| formula | symmetry | system | functional | remark | result | lab value |
|---|---|---|---|---|---|---|
| monoclinic Cr2P5O15 | P2/c, #13 | - | r2SCAN+U | - | effective mass of electrons at an angle of 27° to [101] 6.0 mₑ; electron effective mass along b 7.6 mₑ | - |
| orthorhombic Ca2ZrSe4 | Pbam, #55 | - | r2SCAN+rVV10 | - | elastic shear modulus 26.9 GPa; E-modulus 69.3 GPa; Poisson ratio 0.29; ρ_calc 4.50 g/cm3; incompressibility K 54.3 GPa; universal anisotropy index A^U 0.52 | - |
| MgNiPd14 | Amm2 | - | r²SCAN | - | magnetic moment 0.33 μ_B/atom | - |
| monoclinic La4PtSn | P2_1/m, #11 | - | r²SCAN | - | mean atoms-in-molecules (AIM) charge on La 1.05 e; mean atoms-in-molecules (AIM) charge on Pt -2.27 e; mean atoms-in-molecules (AIM) charge on Sn -1.94 e | - |
| monoclinic lutetium niobate | P2/c, #13 | oxygen interstitial, under the most favorable growth conditions for the defect | r2SCAN with HSE06 band edges | - | E_form at the VBM (q = +2) 1.12 eV; E_form at the VBM (q = +1) 1.72 eV; E_form at the VBM (q = 0) 2.65 eV; E_form at the VBM (q = -1) 5.36 eV; E_form at the VBM (q = -2) 7.71 eV | - |
| cubic In2Sn2O7 | Fd-3m, #227 | - | r²SCAN | - | mean atoms-in-molecules (AIM) charge on In 2.00 e; mean atoms-in-molecules (AIM) charge on Sn 2.57 e; mean atoms-in-molecules (AIM) charge on O -1.31 e | - |
| CrFe14Co | Cmmm | - | r²SCAN | - | number of 3d electrons per chromium atom in filled states 5.0; band center ε_3d − EF of occupied Cr states -3.31 eV; number of 3d electrons per iron atom in filled states 6.8; band center ε_3d − EF of occupied Fe states -2.48 eV; number of 3d electrons per cobalt atom in filled states 7.8; band center ε_3d − EF of occupied Co states -2.70 eV | - |
| NiAs-type MgTe | P63/mmc | - | r2SCAN+rVV10 | - | ρ_calc 4.85 g/cm3; E_hull (compound itself excluded from the hull) 23 meV per atom; cohesive energy Ec 3.17 eV/atom | MgTe (phase not stated): cohesive energy = 132 kcal/mol, or 2.86 eV per atom (four-coordinate structure); MgTe (wurtzite, P63mc): density = 3.85 g/cm³ |
| monoclinic Mg2Zn2HfSnO8 | C2/m, #12 | - | SevenNet-l3i5 (machine-learned potential) | - | VRH shear modulus G 63.63 GPa; Young's modulus (Voigt–Reuss–Hill average) 165.1 GPa; νH 0.297; speed of sound (longitudinal, polycrystalline) 6.070 km s⁻¹; aggregate shear-wave velocity VS 3.260 km s⁻¹; ΘD (elastic) 473.7 K | - |
| Mg6AgAl | I4/mmm | (100) surface, 8.9 Å film | HSE | - | calculated E_gap 0.00 eV | - |
| monoclinic FeSbSe | P2_1/c, #14 | iron vacancy, under the most favorable growth conditions for the defect | r2SCAN with HSE06 band edges | - | E_form at the VBM (q = +2) 1.12 eV; E_form at the VBM (q = +1) 0.36 eV | - |
| tetragonal ordered In0.875Ga0.125Sb | P-4m2, #115 | uniaxial strain ∥ [110]: +0.8% | DFT-LDA | - | E_strain 0.240 meV per atom; uniaxial stress σ (positive in tension) 0.311 GPa | - |
| orthorhombic Nb4MnC2 | Cmcm, #63 | - | r²SCAN | - | elastic shear modulus 124 GPa; E-modulus 304 GPa | - |
| triclinic Au13Ga2 | P-1, #2 | - | r²SCAN | - | zz component of the Ga electric-field-gradient tensor in its principal axis system 2.59 ×10²¹ V/m²; Ga quadrupolar asymmetry parameter ηQ 0.85; magnitude of the Ga quadrupole coupling constant 10.7 MHz; highest-frequency Ga NQR line 5.95 MHz | - |
| KTbGeSeS3 | P212121 | - | GGA-PBEsol | - | volume 25.7 Å3/atom | - |
| monoclinic Nb2FeSi2 | C2/m, #12 | - | r²SCAN | - | volume dependence of the magnetic moment, ∂ln m/∂ln V 6.00; incompressibility K 190 GPa | - |
| trigonal TaNbSi3C5 | P3m1, #156 | under 3 GPa pressure | GGA-PBEsol | - | phonon-limited basal-plane resistivity at room temperature 107.6 μΩ-cm; e-ph resistivity at room temperature (I ∥ c) 414.9 μΩ-cm; λep 0.958; electron mean free path at room temperature 1.910 nm | - |
| Ta4AlC3(0001)/AlN(0001)A | - | - | r2SCAN+rVV10 | - | minimum atom–atom distance between film and substrate 2.08 angstrom; interfacial dipole -0.0195 eV | - |
| orthorhombic KAl(BH4)4 | Fddd, #70 | hole-type charge carriers | r2SCAN with spin–orbit coupling | - | peak relaxation-time-normalized power factor at room temperature 10 ×10¹⁰ W/(m K² s); peak relaxation-time-normalized power factor at 600 K 15 ×10¹⁰ W/(m K² s); peak relaxation-time-normalized power factor at 900 K 17 ×10¹⁰ W/(m K² s) | - |
| trigonal Zr3S5Te | P31m, #157 | atomically thin sheet, layer count 3 | rVV10 | doubtful | surface IP 5.96 eV | - |
| orthorhombic Ba3BP3O12 | Ibca, #73 | gap: HSE06, wavelength: 589, thickness: 500 | r2SCAN with independent particles and HSE06's gap, at long wavelengths | - | static refractive index in the independent-particle approximation 1.63; long-wavelength birefringence in the independent-particle approximation 0.021 | - |
| monoclinic C7H11N3O | P2_1/m, #11 | - | r2SCAN+rVV10 | - | E_above_hull 182 meV per atom; cohesive energy Ec 4.57 eV/atom; ρ_calc 1.34 g/cm3 | - |
| tetragonal CaYbH2Cl2 | P4mm, #99 | calculated at 600 K | r²SCAN | - | lattice thermal conductivity along the a axis within a single 100 nm grain 1.5 W m⁻¹ K⁻¹; single-grain lattice thermal conductivity κl (b axis, 100 nm grain) 1.5 W m⁻¹ K⁻¹; phonon thermal conductivity in the c direction inside one 100 nm grain 0.50 W m⁻¹ K⁻¹ | - |
| triclinic Lu5GaS9 | P-1, #2 | sulfur interstitial | r2SCAN with HSE06 band edges | further charges may be stable | free-to-bound emission linewidth at room temperature (hole capture in charge state -2) 0.51 eV | - |